Calculated properties

According to r²SCAN, Si₂GeSn (space group #115) has a volume of the conventional unit cell of 96.88 Å³, a number of atoms in the cell of 4 and a volume per atom of 24.22 Å³. At the MACE-MPA-0 (machine-learned potential) level, In₃Al₂As₂Sb₃ (space group #160) shows a conventional cell volume (hexagonal axes) of 927.8 Å³, a number of formula units Z of 3 and a volume per atom of 30.93 Å³.